| formula | symmetry | functional | result |
|---|---|---|---|
| Ir1 O1 Te1 | P3m1 | r²SCAN+rVV10 | unit cell volume 50.68 Å³; number of atoms in the cell 3 |
| NpOsPt | Cm | PBE | unit cell volume (Z = 12) 661.7 Å³ |
| Li2C6N9H2Cl | P1 | r²SCAN+rVV10 | unit cell volume 419.2 Å³; number of formula units Z 2 |
| KSnAs | R3m | MACE-MPA-0 (machine-learned potential) | unit cell volume (hexagonal axes) 283.5 Å³; number of formula units Z 3 |
| In1 Pu1 S4 Tl2 | P2/m | r²SCAN+rVV10 | unit cell volume (Z = 1) 203.8 Å³ |
| Ge1 O8 Sn1 Zr2 | I-42m | rigid-ion Morse (force field) | unit cell volume (24 atoms) 263.0 Å³; volume per atom 10.96 Å³ |
| Al6 Ir1 Pd5 | Immm | r2SCAN | unit cell volume (Z = 2) 338.2 Å³; volume per atom 14.09 Å³ |
| C1 Si1 | P3m1 | Tersoff (force field) | unit cell volume (10 atoms) 100.9 Å³ |
| Ag1 Br5 Cl1 K1 Re1 | P1 | PBEsol | unit cell volume (9 atoms) 280.3 Å³ |
| O4 Ti1 V1 | Cmmm | SevenNet-0 (machine-learned potential) | unit cell volume 126.2 Å³; number of atoms in the cell 12 |
| trigonal Te | - | PBE | unit cell volume (3 atoms) 105.0 Å³ |
| Ba2 Cr1 O6 U1 | Fm-3m | PBEsol | unit cell volume (Z = 4) 559.4 Å³ |
| Fe6 H2 In1 Ni1 | Fm-3m | r2SCAN | unit cell volume (Z = 4) 421.6 Å³ |
| Bi1 Ca1 Na3 Se4 | P-43m | SevenNet-l3i5 (machine-learned potential) | unit cell volume 296.4 Å³; number of formula units Z 1 |
| SnGeO2 | P4/nmm | LDA | unit cell volume 119.2 Å³; number of atoms in the cell 8 |
| Pb6CdSe7 | I4/mmm | LC-ωPBE | unit cell volume 791.4 Å³; number of formula units Z 2; volume per atom 28.26 Å³ |